According to DFT (PBEsol), TaPdS2 (R-3m) has a volume of the unit cell (hexagonal axes) of 205.7 Å³ and a number of atoms in the cell of 12.
According to BEEF-vdW, MnAl2S2Se2 (P1) has a volume of the conventional unit cell (7 atoms) of 168.4 Å³.
At the rev-vdW-DF2 level, Ga2AlB3N6 (R3) shows a cell volume V (hexagonal axes, Z = 3) of 410.9 Å³.
At the HSE06+D3 level, MgS (F-43m) shows a volume of the conventional unit cell (8 atoms) of 175.0 Å³.
According to r2SCAN meta-GGA, KTaN2 (R-3m) has a unit cell volume (hexagonal axes) of 164.2 Å³ and a number of atoms in the cell of 12.
According to r2SCAN meta-GGA, TiAuGa2 (P4/mmm) has a conventional cell volume (Z = 1) of 63.52 Å³.
According to WC, α-quartz SiO2 (P3221) has a conventional cell volume of 108.4 Å³ and a number of atoms in the cell of 9.
According to r2SCAN meta-GGA, W3Al (Fm-3m) has a unit cell volume of 248.5 Å³ and a number of atoms in the cell of 16.
At the BEEF-vdW level, TaNbSnTe6 (Cm) shows a volume of the unit cell (18 atoms) of 553.4 Å³ and a volume per atom of 30.75 Å³.
At the r2SCAN meta-GGA level, CsCuSe2 (Pmmm) shows a conventional cell volume of 127.1 Å³ and a number of atoms in the cell of 4.
At the PET-MAD-S 1.6+D3(BJ) (machine-learned potential) level, ZnCdIn4Se8 (C2) shows a conventional cell volume of 774.3 Å³ and a number of formula units Z of 2.
At the rev-vdW-DF2 level, Sn2Te3 (R-3m) shows a unit-cell volume (hexagonal axes, 15 atoms) of 475.1 Å³.
According to r2SCAN meta-GGA, Hg3ZnSeTe3 (Pmm2) has a unit cell volume of 256.9 Å³ and a number of formula units Z of 1.
According to r2SCAN meta-GGA, Sr2HfZn (Pmma) has a unit cell volume (80 atoms) of 2958 Å³.
At the DFT (PBEsol) level, RbInPo (Cmcm) shows a volume of the unit cell (Z = 4) of 489.5 Å³.
According to r2SCAN meta-GGA, Sc5In3 (P63/mcm) has a conventional cell volume of 382.2 Å³, a number of formula units Z of 2 and a volume per atom of 23.89 Å³.